Computed values

NbNi2Sn (space group P6_3/mmc, no. 194)
functional: DFT-r2SCAN
remark: metallic, and in good metals electrons carry most of the heat
bulk over shear modulus: 2.82
longitudinal sound speed: 5.45 km/s
transverse sound speed: 2.67 km/s
mean sound speed: 3.00 km/s
Debye temperature: 364 K
minimum lattice thermal conductivity: 0.99 W/(m K)
expt.: NbNi2Sn (Heusler, Fm-3m): Debye temperature 206 K

magnesium boronitride (Mg₃BN₃) (space group P4/mmm), substitutional Cu on the B site, substituted fraction x = 1/8
functional: r²SCAN+rVV10
theoretical widest gap near the Fermi level: 1.375 eV
theoretical gap between filled and empty levels: 0.000 eV

Mg3La deposited on 6H-SiC (000-1)
functional: r²SCAN with HSE06 band edges
remark: this method failed its lab check
electron barrier: 0.92 eV
hole barrier: 1.98 eV

GaIrV6 (space group Amm2, no. 38)
functional: DFT-r2SCAN
formation energy: -0.3 eV per atom

Fe2Ni9V (space group P4/mmm, no. 123)
functional: DFT-r2SCAN
shear modulus: 110 GPa
Young's modulus: 284 GPa
Poisson ratio: 0.29
density: 8.80 g/cm³
hydrostatic bulk modulus: 221 GPa
universal anisotropy index: 0.70

Ga2Ni6Zr3 (space group Im-3m, no. 229)
functional: DFT-r2SCAN
bulk modulus: 162 GPa

Ca3O7Sn2 (space group Cmc2_1, no. 36)
functional: r²SCAN + SOC
valence spin splitting: 1 meV
conduction spin splitting: 0.00 meV

CuLiO8Y4 (space group Cmmm, no. 65)
functional: DFT-HSE06
theoretical band gap: 2.1 eV

BaGe4LuN7 (space group P6_3mc, no. 186)
functional: DFT-r2SCAN
energy above hull: 0.0 meV/atom
cohesive energy: 4.99 eV/atom
density: 6.76 g/cm³

K2SO4 (010)/PbF2 (110) heterojunction
functional: r²SCAN+rVV10 with HSE06 band edges
valence offset (film less substrate): -0.0802 eV
conduction offset (film less substrate): 2.07 eV

MgS3Si (space group P2_1/m, no. 11), at 300 K
functional: r²SCAN+rVV10
frequency below which heat is carried in 100 nm grains (50%): 82 cm-1
frequency below which heat is carried in 100 nm grains (90%): 263 cm-1

BaNpO4(OH)·H2O (space group P-1, no. 2)
functional: r²SCAN + SOC
remark: The undoped crystal's own electrons and holes change the coefficient by 10 μV/K or more up to 10¹⁸ per cm³ at 900 K, and the second set's often at heavier doping and lower temperature too. Those values hang on the gap, and on giving electrons and holes the same relaxation time. r2SCAN usually makes a gap too narrow. HSE06 gives these bands a gap of 3.18 eV; The holes are so heavy that they may hop rather than move in bands, which the calculation assumes
undoped Seebeck coefficient with scattering by density of states (900 K): 777 μV/K